Calculated properties

Task: estimate the r2SCAN result for Ba1 In3 Ru1 in Pm-3m.
Answer: interband contribution to ε2 at 3 eV 16 and interband contribution to ε2 at 5 eV 5.4

Q: What does r2SCAN give for Ga2 In1 Sn4 in Cmmm?
A: The interband contribution to ε2 at 3 eV is 7.6 and the interband contribution to ε2 at 5 eV is 2.2.